First-principles data

orthorhombic UIrSi (Pnma) by r²SCAN => n(Si 3p) per atom summed over filled states 2.6, barycentre of the filled part of the Si 3p band referenced to the Fermi energy -3.60 eV
monoclinic Y4AuPSe2 (P2/m) by r²SCAN => n(Se 4p) per atom summed over filled states 4.6, barycentre of the filled part of the Se 4p band referenced to the Fermi energy -4.56 eV
triclinic Rb2TaTe3 (P-1) by r2SCAN+rVV10 => n(Te 5p) per atom summed over filled states 4.7, occupied Te 5p band center relative to the valence band maximum -2.14 eV
La2RhPd3P4 (P-4m2) by r²SCAN => n(Pd 4d) per atom summed over filled states 9.1, barycentre of the filled part of the Pd 4d band referenced to the Fermi energy -4.14 eV, n(P 3p) per atom summed over filled states 3.5, barycentre of the filled part of the P 3p band referenced to the Fermi energy -4.17 eV
orthorhombic EuMgPb (Pnma) by r²SCAN => n(Eu 5d) per atom summed over filled states 1.6, barycentre of the filled part of the Eu 5d band referenced to the Fermi energy -2.59 eV, n(Eu 4f) per atom summed over filled states 6.9, barycentre of the filled part of the Eu 4f band referenced to the Fermi energy -0.33 eV, n(Pb 6s) per atom summed over filled states 1.5, barycentre of the filled part of the Pb 6s band referenced to the Fermi energy -8.85 eV
monoclinic Rb3AgNi2F9 (C2/m) by r2SCAN+U => n(Rb 4p) per atom summed over filled states 6.0, occupied Rb 4p band center relative to the valence band maximum -8.12 eV, n(Ag 4d) per atom summed over filled states 9.4, occupied Ag 4d band center relative to the valence band maximum -2.36 eV, n(Ni 3d) per atom summed over filled states 8.1, occupied Ni 3d band center relative to the valence band maximum -2.12 eV
tetragonal CaIr2GaGe (P4/nmm) by r²SCAN => n(Ge 4s) per atom summed over filled states 1.4, barycentre of the filled part of the Ge 4s band referenced to the Fermi energy -9.77 eV, n(Ge 4p) per atom summed over filled states 3.0, barycentre of the filled part of the Ge 4p band referenced to the Fermi energy -4.23 eV
Sr2Pt4SnGe3 (P-4m2) by r²SCAN => n(Pt 5d) per atom summed over filled states 9.1, barycentre of the filled part of the Pt 5d band referenced to the Fermi energy -3.64 eV, n(Sn 5s) per atom summed over filled states 1.5, barycentre of the filled part of the Sn 5s band referenced to the Fermi energy -7.83 eV, n(Sn 5p) per atom summed over filled states 2.8, barycentre of the filled part of the Sn 5p band referenced to the Fermi energy -3.53 eV
orthorhombic FeInZrS3 (Cmcm) by r²SCAN => n(Fe 3d) per atom summed over filled states 6.5, barycentre of the filled part of the Fe 3d band referenced to the Fermi energy -3.13 eV, n(In 5s) per atom summed over filled states 1.8, barycentre of the filled part of the In 5s band referenced to the Fermi energy -3.87 eV, n(In 5p) per atom summed over filled states 0.9, n(Zr 4d) per atom summed over filled states 2.9
monoclinic K3CePm2Se6 (C2/m) by r2SCAN+rVV10 => n(K 3p) per atom summed over filled states 6.0, occupied K 3p band center relative to the valence band maximum -14.36 eV, n(Ce 5d) per atom summed over filled states 1.7, n(Ce 4f) per atom summed over filled states 1.2, occupied Ce 4f band center relative to the valence band maximum -0.23 eV, n(Pm 5d) per atom summed over filled states 1.8
tetragonal La3Ru2Pd (P4/mmm) by r²SCAN => n(La 5d) per atom summed over filled states 2.2, barycentre of the filled part of the La 5d band referenced to the Fermi energy -2.05 eV, n(La 4f) per atom summed over filled states 0.2, barycentre of the filled part of the La 4f band referenced to the Fermi energy -1.40 eV, n(Ru 4d) per atom summed over filled states 7.4, barycentre of the filled part of the Ru 4d band referenced to the Fermi energy -1.47 eV
La3IrSn3 (C2/m) by r²SCAN => n(La 5d) per atom summed over filled states 2.1, barycentre of the filled part of the La 5d band referenced to the Fermi energy -1.90 eV, n(La 4f) per atom summed over filled states 0.1, barycentre of the filled part of the La 4f band referenced to the Fermi energy -1.47 eV, n(Ir 5d) per atom summed over filled states 8.1, barycentre of the filled part of the Ir 5d band referenced to the Fermi energy -2.30 eV
orthorhombic Sc5Mn2C7 (Cmmm) by r²SCAN => n(Sc 3d) per atom summed over filled states 1.8, barycentre of the filled part of the Sc 3d band referenced to the Fermi energy -2.84 eV, n(Mn 3d) per atom summed over filled states 5.6, barycentre of the filled part of the Mn 3d band referenced to the Fermi energy -2.73 eV, n(C 2p) per atom summed over filled states 3.3, barycentre of the filled part of the C 2p band referenced to the Fermi energy -3.76 eV
La3NiCu3 (C2/m) by r²SCAN => n(La 5d) per atom summed over filled states 2.4, barycentre of the filled part of the La 5d band referenced to the Fermi energy -1.94 eV, n(La 4f) per atom summed over filled states 0.2, barycentre of the filled part of the La 4f band referenced to the Fermi energy -1.73 eV, n(Ni 3d) per atom summed over filled states 8.9, barycentre of the filled part of the Ni 3d band referenced to the Fermi energy -1.74 eV
rhombohedral LaPt2Cu (R-3m) by r²SCAN => n(La 5d) per atom summed over filled states 2.0, barycentre of the filled part of the La 5d band referenced to the Fermi energy -2.78 eV, n(La 4f) per atom summed over filled states 0.2, barycentre of the filled part of the La 4f band referenced to the Fermi energy -2.20 eV, n(Pt 5d) per atom summed over filled states 9.1, barycentre of the filled part of the Pt 5d band referenced to the Fermi energy -3.01 eV
hexagonal Hf6IrGa2 (P-62m) by r²SCAN => n(Hf 5d) per atom summed over filled states 3.0, barycentre of the filled part of the Hf 5d band referenced to the Fermi energy -1.79 eV, n(Ir 5d) per atom summed over filled states 7.9, barycentre of the filled part of the Ir 5d band referenced to the Fermi energy -3.61 eV, n(Ga 4s) per atom summed over filled states 1.1, barycentre of the filled part of the Ga 4s band referenced to the Fermi energy -6.53 eV